C6H5ClN2O2 in P-1 by r²SCAN+rVV10 → electrons per atom (filled shells, C 2p) 2.6, band centre from the valence band top (filled shells, C 2p) -5.15 eV, electrons per atom (filled shells, H 1s) 0.6, band centre from the valence band top (filled shells, H 1s) -6.66 eV, electrons per atom (filled shells, O 2p) 4.4, band centre from the valence band top (filled shells, O 2p) -3.71 eV
Bi2AsSe in R-3m by r²SCAN+rVV10 → band centre from the Fermi level (filled shells, As 4p) -3.26 eV, electrons per atom (filled shells, Se 4p) 4.5, band centre from the Fermi level (filled shells, Se 4p) -3.62 eV
FeVTi2 in P4/mmm by PBEsol → density of states within about 0.4 eV of the Fermi level 1.120 states/eV per atom
MoBa3O6 in C2/m by r2SCAN (remark: doubtful: it includes the strain energy of another functional's geometry) → formation energy -2.83 eV/atom
FeMnW in Imma by r2SCAN → electrons per atom (filled shells, W 5d) 5.1, band centre from the Fermi level (filled shells, W 5d) -2.69 eV, electrons per atom (filled shells, Mn 3d) 5.8, band centre from the Fermi level (filled shells, Mn 3d) -2.59 eV, electrons per atom (filled shells, Fe 3d) 6.8, band centre from the Fermi level (filled shells, Fe 3d) -2.75 eV
RaMg(CO3)2 in R-3m by r²SCAN + spin-orbit coupling → valence spin splitting 0.00 meV, valence spin splitting coefficient α 0.00 eV Å, conduction spin splitting 0.00 meV, conduction spin splitting coefficient α 0.00 eV Å
InCuSi2O6 in R3, (0001)-plane biaxial strain: +1% by HSE06 → strain normal to the (0001) plane -0.668 %
Ge in place of Ga at the interface of ErAs(001) on GaAs(001), ending in As, 1.56×10¹⁴ per cm² by HSE06 (remark: the Fermi level reaches a band edge; a lone dopant may differ; an idealized interface; the same calculation in r2SCAN failed its lab check on Si and Ge) → electron barrier 0.77 eV, hole barrier 0.58 eV
SnCr2Ag2S6 in C2/m by r²SCAN shifted to the HSE06 gap → theoretical onset above band gap 0.28 eV, onset of direct absorption at 10 per μm 2.90 eV, direct absorption at 589 nm 0.00 per μm, efficiency of an ideal solar cell 0.5 μm thick by direct absorption 7.6 %
In3CuP2Te2 in P-4m2 by r²SCAN+rVV10 → shear modulus 26.9 GPa, Young's modulus 70.2 GPa, Poisson ratio 0.31, density 5.46 g/cm³, hydrostatic bulk modulus 60.8 GPa, universal anisotropy index 0.69
In3AgSr2 in Cm by r2SCAN → elastic constant (C46) 7.2 GPa
1L-MoTeSe/1L-WSeS by r²SCAN+rVV10 with HSE06 band edges → electron barrier from the lower sheet into the upper -0.189 eV
Hf3Ba8Sb4O24 in I4/mmm by r²SCAN + spin-orbit coupling → valence spin splitting 0.00 meV, valence spin splitting coefficient α 0.00 eV Å, conduction spin splitting 0.00 meV, conduction spin splitting coefficient α 0.00 eV Å
C11H12ClN3O in P-1 by r²SCAN+rVV10 shifted to the HSE06 gap → refractive index at 589 nm (at 29° from a) 1.59, refractive index at 589 nm (at 9° from b) 2.00, refractive index at 589 nm (at 52° from c) 2.25
CdAl4As4Se in R3m, As on Se's site by HSE06 (remark: further charges may be stable) → transition level above valence band (0/-1) 0.56 eV, transition level below conduction band (0/-1) 1.68 eV
Al2GaN3 in P6_3mc, (0001)-plane biaxial strain: +1% by SCAN+rVV10 → energy relative to the unstrained cell 3.041 meV/atom, mean in-plane stress, positive in tension 4.609 GPa